Within r2SCAN, Rb2SeCl4I2 (space group I4/m) is found to have an electron band mass of 0.44 m₀. lithium manganese protactinium oxide (Li3Mn4PaO12) (space group #204) was studied in r2SCAN+U, where its O 2p orbital occupancy per atom equals 4.9 and its occupied O 2p band center relative to the valence band maximum equals -2.65 eV.